HgCdTe2(001) [zincblende (100)] with an OsSi(100) overlayer by r²SCAN+rVV10 with HSE06 band edges => conduction offset (film less substrate) 0.71 eV